Formula; Symmetry; Theory; Result
InB3N4; Cm; SevenNet-l3i5 (machine-learned potential); unit cell volume (Z = 2) 145.5 Å³
Ta8Re; I4/mmm; r²SCAN; unit cell volume (18 atoms) 317.4 Å³
titanium(IV) chloride; P2/c; MACE-MPA-0+D3(BJ) (machine-learned potential); "unit cell volume 261.3 Å³; number of atoms in the cell 10"
LiAuAl2Se4; I-42m; r²SCAN; unit cell volume (16 atoms) 377.7 Å³
nickel trialuminide; R-3m; PET-OMAD-S (machine-learned potential); "unit cell volume (hexagonal axes) 169.8 Å³; number of atoms in the cell 12"
MgAg7BeIn23As16Se16; P-42m; HSEsol; "unit cell volume (64 atoms) 1728 Å³; volume per atom 27.00 Å³"
ScGaN2; P4/mmm; GGA-PBEsol; unit cell volume (4 atoms) 41.84 Å³
Sr4SnTe5; R-3m; DFT-LDA; "unit cell volume (hexagonal axes) 1028 Å³; number of atoms in the cell 30"
Au2CuIn; I-4m2; GGA-PBEsol; "unit cell volume 132.3 Å³; number of atoms in the cell 8; volume per atom 16.54 Å³"
indium; Im-3m; r²SCAN+rVV10; unit cell volume (2 atoms) 52.38 Å³
In2GaScAs4; P3m1; MACE-MPA-0+D3(BJ) (machine-learned potential); unit cell volume (Z = 1) 218.1 Å³
Zr2N2Se; P63/mmc; GGA-PBEsol; "unit cell volume 149.5 Å³; number of formula units Z 2"
silicon; -; GGA-PBE; unit cell volume (8 atoms) 164.1 Å³
RbAuTe2; P4/mbm; r²SCAN+rVV10; "unit cell volume 279.7 Å³; number of formula units Z 2"
β-magnesium arsenide; -; r²SCAN; "unit cell volume 105.9 Å³; number of atoms in the cell 5"
antimony sulfide; Pnma; MACE-MPA-0+D3(BJ) (machine-learned potential); "unit cell volume 479.6 Å³; number of atoms in the cell 20"
CaNiCuSi; P63mc; GGA-PBEsol; unit cell volume (8 atoms) 135.2 Å³
SrCaIr2Fe2Ge4; C222; r²SCAN+rVV10; "unit cell volume 359.5 Å³; number of formula units Z 2"
Ca2MnP2O9; C2/c; PBE+U; unit cell volume (56 atoms) 637.3 Å³
dicobalt arsenide; Amm2; r²SCAN; "unit cell volume 218.0 Å³; number of atoms in the cell 18"
MgSn2ZnO4; P4/mmm; MACE-MPA-0 (machine-learned potential); "unit cell volume 112.0 Å³; number of formula units Z 1; volume per atom 14.00 Å³"
zircon-type scandium arsenate; -; MACE-MPA-0 (machine-learned potential); unit cell volume (Z = 4) 290.8 Å³
Cu3Mo2Cl9; Cm; r²SCAN+rVV10; "unit cell volume 595.3 Å³; number of formula units Z 2"
Ir2CoNiSi4; Pm; GGA-PBE; unit cell volume (8 atoms) 107.2 Å³
LiYSe2; P4/mmm; PET-OMat-S (machine-learned potential); "unit cell volume 92.95 Å³; number of atoms in the cell 4"
PbAg2GeO4; I222; SevenNet-0 (machine-learned potential); "unit cell volume (16 atoms) 246.3 Å³; volume per atom 15.39 Å³"
BaNiTeO6; P312; r²SCAN+U; "unit cell volume (Z = 1) 129.0 Å³; volume per atom 14.33 Å³"
Na6Ag4Mg5Si5O20; I-4; r²SCAN+rVV10; unit cell volume (80 atoms) 997.6 Å³
WMoGe2Si2; Amm2; r²SCAN; "unit cell volume 170.5 Å³; number of formula units Z 2"
ordered Nb2Se1.5S1.5; Pm; r²SCAN; "unit cell volume 194.6 Å³; number of atoms in the cell 10"
SrCaRu2O6; Pmc21; r²SCAN; "unit cell volume 235.2 Å³; number of atoms in the cell 20"
Cs2ThPu3O12; C2/m; r²SCAN; unit cell volume (Z = 2) 650.5 Å³